Calculated properties

Calculations on the (110) surface of MgHfPtZn (F-43m) (6.8 Å film) with HSE06 (remark: doubtful: it includes the strain energy of another functional's geometry) yield a surface energy of 1.49 J/m2. Calculations on the Ga2S2Se(110) surface (I41md, tetragonal) (Ga-terminated, with half a plane of S and Se beneath) with r2SCAN+rVV10 yield a surface energy of 0.62 J/m2.